Computed values

With r2SCAN+rVV10, we obtain for Sr5BaS6 in C2/m, no. 12 a root-mean-square displacement of barium atoms along a at 298 K of 0.091 Å, an rms displacement u_rms of Ba along [010] at T = 298 K of 0.091 Å, a square root of the c-axis mean-square displacement (MSD) of Ba at 298 K of 0.091 Å, a root-mean-square displacement of strontium atoms along a at 298 K of 0.093 Å, an rms displacement u_rms of Sr along [010] at T = 298 K of 0.093 Å and a square root of the c-axis mean-square displacement (MSD) of Sr at 298 K of 0.093 Å. Calculations on ZnGa2O4 (zinc gallate) in Imma, no. 74 with DFT-r2SCAN yield a root-mean-square displacement of zinc atoms along a at 298 K of 0.070 Å, an rms displacement u_rms of Zn along [010] at T = 298 K of 0.072 Å, a square root of the c-axis mean-square displacement (MSD) of Zn at 298 K of 0.074 Å, a root-mean-square displacement of gallium atoms along a at 298 K of 0.064 Å, an rms displacement u_rms of Ga along [010] at T = 298 K of 0.059 Å and a square root of the c-axis mean-square displacement (MSD) of Ga at 298 K of 0.060 Å. Calculations on VSr2O4Cl in Pbcm, no. 57 with DFT-r2SCAN yield a root-mean-square displacement of oxygen atoms along a at 298 K of 0.099 Å, an rms displacement u_rms of O along [010] at T = 298 K of 0.097 Å, a square root of the c-axis mean-square displacement (MSD) of O at 298 K of 0.104 Å, a root-mean-square displacement of chlorine atoms along a at 298 K of 0.141 Å, an rms displacement u_rms of Cl along [010] at T = 298 K of 0.166 Å and a square root of the c-axis mean-square displacement (MSD) of Cl at 298 K of 0.108 Å. Calculations on Be2SiO4 in R-3 with DFT-r2SCAN yield a square root of the c-axis mean-square displacement (MSD) of Be at 298 K of 0.066 Å, an rms thermal displacement of Be atoms normal to the c axis at 298 K of 0.070 Å, a square root of the c-axis mean-square displacement (MSD) of Si at 298 K of 0.051 Å, an rms thermal displacement of Si atoms normal to the c axis at 298 K of 0.055 Å, a square root of the c-axis mean-square displacement (MSD) of O at 298 K of 0.061 Å and an rms thermal displacement of O atoms normal to the c axis at 298 K of 0.067 Å. With DFT-r2SCAN, we obtain for NiCaGe in P4/nmm, no. 129 a square root of the c-axis mean-square displacement (MSD) of Ca at 298 K of 0.093 Å, an rms thermal displacement of Ca atoms normal to the c axis at 298 K of 0.094 Å, a square root of the c-axis mean-square displacement (MSD) of Ni at 298 K of 0.099 Å, an rms thermal displacement of Ni atoms normal to the c axis at 298 K of 0.115 Å, a square root of the c-axis mean-square displacement (MSD) of Ge at 298 K of 0.104 Å and an rms thermal displacement of Ge atoms normal to the c axis at 298 K of 0.090 Å. With r2SCAN+rVV10, we obtain for kesterite ZnCu2GeTe4 a square root of the c-axis mean-square displacement (MSD) of Cu at 298 K of 0.124 Å, an rms thermal displacement of Cu atoms normal to the c axis at 298 K of 0.125 Å, a square root of the c-axis mean-square displacement (MSD) of Zn at 298 K of 0.121 Å, an rms thermal displacement of Zn atoms normal to the c axis at 298 K of 0.122 Å, a square root of the c-axis mean-square displacement (MSD) of Ge at 298 K of 0.099 Å and an rms thermal displacement of Ge atoms normal to the c axis at 298 K of 0.101 Å. With r2SCAN+rVV10, we obtain for Ba2TiS4 in Pnma a root-mean-square displacement of barium atoms along a at 298 K of 0.105 Å, an rms displacement u_rms of Ba along [010] at T = 298 K of 0.131 Å, a square root of the c-axis mean-square displacement (MSD) of Ba at 298 K of 0.148 Å, a root-mean-square displacement of titanium atoms along a at 298 K of 0.091 Å, an rms displacement u_rms of Ti along [010] at T = 298 K of 0.096 Å and a square root of the c-axis mean-square displacement (MSD) of Ti at 298 K of 0.098 Å. With DFT-r2SCAN, we obtain for Ni4Hf3Sb2As2 in I-42m, no. 121 a square root of the c-axis mean-square displacement (MSD) of Hf at 298 K of 0.065 Å, an rms thermal displacement of Hf atoms normal to the c axis at 298 K of 0.062 Å, a square root of the c-axis mean-square displacement (MSD) of Ni at 298 K of 0.072 Å, an rms thermal displacement of Ni atoms normal to the c axis at 298 K of 0.071 Å, a square root of the c-axis mean-square displacement (MSD) of Sb at 298 K of 0.071 Å and an rms thermal displacement of Sb atoms normal to the c axis at 298 K of 0.060 Å. With DFT-r2SCAN, we obtain for PbBaGeO4 in P212121, no. 19 a root-mean-square displacement of barium atoms along a at 298 K of 0.098 Å, an rms displacement u_rms of Ba along [010] at T = 298 K of 0.089 Å, a square root of the c-axis mean-square displacement (MSD) of Ba at 298 K of 0.098 Å, a root-mean-square displacement of lead atoms along a at 298 K of 0.109 Å, an rms displacement u_rms of Pb along [010] at T = 298 K of 0.108 Å and a square root of the c-axis mean-square displacement (MSD) of Pb at 298 K of 0.108 Å. With DFT-r2SCAN, we obtain for Zn3SeS2 in Cc, no. 9 a root-mean-square displacement of sulfur atoms along a at 298 K of 0.091 Å, an rms displacement u_rms of S along [010] at T = 298 K of 0.091 Å and a square root of the c-axis mean-square displacement (MSD) of S at 298 K of 0.093 Å. Calculations on SrAlH5 in Pbcm with DFT-r2SCAN yield a root-mean-square displacement of strontium atoms along a at 298 K of 0.110 Å, an rms displacement u_rms of Sr along [010] at T = 298 K of 0.098 Å, a square root of the c-axis mean-square displacement (MSD) of Sr at 298 K of 0.106 Å, a root-mean-square displacement of aluminum atoms along a at 298 K of 0.101 Å, an rms displacement u_rms of Al along [010] at T = 298 K of 0.083 Å and a square root of the c-axis mean-square displacement (MSD) of Al at 298 K of 0.093 Å. With DFT-r2SCAN, we obtain for Pb3P4O13 in P-1, no. 2 a root-mean-square displacement of oxygen atoms along a at 298 K of 0.121 Å, an rms displacement u_rms of O along [010] at T = 298 K of 0.119 Å and a square root of the c-axis mean-square displacement (MSD) of O at 298 K of 0.121 Å. Calculations on OsSr3LiO6 in R-3c, no. 167 with DFT-r2SCAN yield a square root of the c-axis mean-square displacement (MSD) of Li at 298 K of 0.130 Å, an rms thermal displacement of Li atoms normal to the c axis at 298 K of 0.164 Å, a square root of the c-axis mean-square displacement (MSD) of Sr at 298 K of 0.076 Å, an rms thermal displacement of Sr atoms normal to the c axis at 298 K of 0.076 Å, a square root of the c-axis mean-square displacement (MSD) of Os at 298 K of 0.058 Å and an rms thermal displacement of Os atoms normal to the c axis at 298 K of 0.058 Å. With DFT-r2SCAN, we obtain for NiPt2Ge in Fmmm, no. 69 a root-mean-square displacement of germanium atoms along a at 298 K of 0.083 Å, an rms displacement u_rms of Ge along [010] at T = 298 K of 0.086 Å and a square root of the c-axis mean-square displacement (MSD) of Ge at 298 K of 0.077 Å. With r2SCAN+rVV10, we obtain for Bi2Sr2Ba2O in I4/mmm, no. 139 a square root of the c-axis mean-square displacement (MSD) of Ba at 298 K of 0.131 Å, an rms thermal displacement of Ba atoms normal to the c axis at 298 K of 0.110 Å, a square root of the c-axis mean-square displacement (MSD) of Sr at 298 K of 0.110 Å, an rms thermal displacement of Sr atoms normal to the c axis at 298 K of 0.096 Å, a square root of the c-axis mean-square displacement (MSD) of Bi at 298 K of 0.099 Å and an rms thermal displacement of Bi atoms normal to the c axis at 298 K of 0.103 Å. With DFT-r2SCAN, we obtain for Ga2SrSi2O8 in P21/c, no. 14 a root-mean-square displacement of strontium atoms along a at 298 K of 0.090 Å, an rms displacement u_rms of Sr along [010] at T = 298 K of 0.085 Å, a square root of the c-axis mean-square displacement (MSD) of Sr at 298 K of 0.102 Å, a root-mean-square displacement of gallium atoms along a at 298 K of 0.079 Å, an rms displacement u_rms of Ga along [010] at T = 298 K of 0.075 Å and a square root of the c-axis mean-square displacement (MSD) of Ga at 298 K of 0.081 Å. With DFT-r2SCAN, we obtain for Ca5N2S2 in C2/m a root-mean-square displacement of sulfur atoms along a at 298 K of 0.087 Å, an rms displacement u_rms of S along [010] at T = 298 K of 0.090 Å and a square root of the c-axis mean-square displacement (MSD) of S at 298 K of 0.103 Å. With DFT-r2SCAN, we obtain for ZnBeSe2 in Pmn21 a root-mean-square displacement of selenium atoms along a at 298 K of 0.085 Å, an rms displacement u_rms of Se along [010] at T = 298 K of 0.083 Å and a square root of the c-axis mean-square displacement (MSD) of Se at 298 K of 0.085 Å. With DFT-r2SCAN, we obtain for Zn2CdMgS4 in I-42m, no. 121 a square root of the c-axis mean-square displacement (MSD) of Mg at 298 K of 0.104 Å, an rms thermal displacement of Mg atoms normal to the c axis at 298 K of 0.109 Å, a square root of the c-axis mean-square displacement (MSD) of Cd at 298 K of 0.114 Å, an rms thermal displacement of Cd atoms normal to the c axis at 298 K of 0.117 Å, a square root of the c-axis mean-square displacement (MSD) of Zn at 298 K of 0.109 Å and an rms thermal displacement of Zn atoms normal to the c axis at 298 K of 0.109 Å. With DFT-r2SCAN, we obtain for Ni2ScSi3 in I4/mmm, no. 139 a square root of the c-axis mean-square displacement (MSD) of Sc at 298 K of 0.079 Å, an rms thermal displacement of Sc atoms normal to the c axis at 298 K of 0.073 Å, a square root of the c-axis mean-square displacement (MSD) of Ni at 298 K of 0.065 Å, an rms thermal displacement of Ni atoms normal to the c axis at 298 K of 0.067 Å, a square root of the c-axis mean-square displacement (MSD) of Si at 298 K of 0.066 Å and an rms thermal displacement of Si atoms normal to the c axis at 298 K of 0.077 Å. Calculations on CsZnBP2O8 in P-1 with DFT-r2SCAN yield a root-mean-square displacement of oxygen atoms along a at 298 K of 0.116 Å, an rms displacement u_rms of O along [010] at T = 298 K of 0.120 Å and a square root of the c-axis mean-square displacement (MSD) of O at 298 K of 0.119 Å. Calculations on SnGaZnSb3 in Imm2, no. 44 with r2SCAN+rVV10 yield a root-mean-square displacement of zinc atoms along a at 298 K of 0.129 Å, an rms displacement u_rms of Zn along [010] at T = 298 K of 0.119 Å, a square root of the c-axis mean-square displacement (MSD) of Zn at 298 K of 0.127 Å, a root-mean-square displacement of gallium atoms along a at 298 K of 0.109 Å, an rms displacement u_rms of Ga along [010] at T = 298 K of 0.119 Å and a square root of the c-axis mean-square displacement (MSD) of Ga at 298 K of 0.117 Å. Calculations on CrAg3F7 in Cm, no. 8 with r2SCAN+U yield a root-mean-square displacement of fluorine atoms along a at 298 K of 0.142 Å, an rms displacement u_rms of F along [010] at T = 298 K of 0.152 Å and a square root of the c-axis mean-square displacement (MSD) of F at 298 K of 0.164 Å. With DFT-r2SCAN, we obtain for orthorhombic NiMnSi a root-mean-square displacement of manganese atoms along a at 298 K of 0.070 Å, an rms displacement u_rms of Mn along [010] at T = 298 K of 0.072 Å, a square root of the c-axis mean-square displacement (MSD) of Mn at 298 K of 0.068 Å, a root-mean-square displacement of nickel atoms along a at 298 K of 0.066 Å, an rms displacement u_rms of Ni along [010] at T = 298 K of 0.065 Å and a square root of the c-axis mean-square displacement (MSD) of Ni at 298 K of 0.064 Å. With DFT-r2SCAN, we obtain for IrLi6KO6 in R-3m, no. 166 a square root of the c-axis mean-square displacement (MSD) of O at 298 K of 0.077 Å and an rms thermal displacement of O atoms normal to the c axis at 298 K of 0.081 Å. Calculations on B-niobium pentoxide in C2/c, no. 15 with DFT-r2SCAN yield a root-mean-square displacement of niobium atoms along a at 298 K of 0.065 Å, an rms displacement u_rms of Nb along [010] at T = 298 K of 0.063 Å, a square root of the c-axis mean-square displacement (MSD) of Nb at 298 K of 0.061 Å, a root-mean-square displacement of oxygen atoms along a at 298 K of 0.080 Å, an rms displacement u_rms of O along [010] at T = 298 K of 0.081 Å and a square root of the c-axis mean-square displacement (MSD) of O at 298 K of 0.083 Å. Calculations on SrMnO4B in Pnma, no. 62 with r2SCAN+U yield a root-mean-square displacement of boron atoms along a at 298 K of 0.080 Å, an rms displacement u_rms of B along [010] at T = 298 K of 0.076 Å, a square root of the c-axis mean-square displacement (MSD) of B at 298 K of 0.070 Å, a root-mean-square displacement of oxygen atoms along a at 298 K of 0.101 Å, an rms displacement u_rms of O along [010] at T = 298 K of 0.082 Å and a square root of the c-axis mean-square displacement (MSD) of O at 298 K of 0.077 Å. Calculations on Ca2H3Br in P-3m1 with DFT-r2SCAN yield a square root of the c-axis mean-square displacement (MSD) of Ca at 298 K of 0.098 Å, an rms thermal displacement of Ca atoms normal to the c axis at 298 K of 0.106 Å, a square root of the c-axis mean-square displacement (MSD) of H at 298 K of 0.179 Å, an rms thermal displacement of H atoms normal to the c axis at 298 K of 0.168 Å, a square root of the c-axis mean-square displacement (MSD) of Br at 298 K of 0.101 Å and an rms thermal displacement of Br atoms normal to the c axis at 298 K of 0.113 Å. With r2SCAN+U, we obtain for CrF3 (chromium(III) fluoride) in R-3c, no. 167 a square root of the c-axis mean-square displacement (MSD) of Cr at 298 K of 0.066 Å, an rms thermal displacement of Cr atoms normal to the c axis at 298 K of 0.070 Å, a square root of the c-axis mean-square displacement (MSD) of F at 298 K of 0.098 Å and an rms thermal displacement of F atoms normal to the c axis at 298 K of 0.094 Å. Calculations on AuBa2Se in Pmmn, no. 59 with r2SCAN+rVV10 yield a root-mean-square displacement of selenium atoms along a at 298 K of 0.119 Å, an rms displacement u_rms of Se along [010] at T = 298 K of 0.118 Å and a square root of the c-axis mean-square displacement (MSD) of Se at 298 K of 0.121 Å. With DFT-r2SCAN, we obtain for CaPdC2O6 in R-3, no. 148 a square root of the c-axis mean-square displacement (MSD) of Ca at 298 K of 0.088 Å, an rms thermal displacement of Ca atoms normal to the c axis at 298 K of 0.089 Å, a square root of the c-axis mean-square displacement (MSD) of Pd at 298 K of 0.086 Å, an rms thermal displacement of Pd atoms normal to the c axis at 298 K of 0.075 Å, a square root of the c-axis mean-square displacement (MSD) of C at 298 K of 0.092 Å and an rms thermal displacement of C atoms normal to the c axis at 298 K of 0.082 Å. With DFT-r2SCAN, we obtain for AgPS2 in R-3, no. 148 a square root of the c-axis mean-square displacement (MSD) of Ag at 298 K of 0.169 Å, an rms thermal displacement of Ag atoms normal to the c axis at 298 K of 0.160 Å, a square root of the c-axis mean-square displacement (MSD) of P at 298 K of 0.127 Å, an rms thermal displacement of P atoms normal to the c axis at 298 K of 0.116 Å, a square root of the c-axis mean-square displacement (MSD) of S at 298 K of 0.144 Å and an rms thermal displacement of S atoms normal to the c axis at 298 K of 0.114 Å.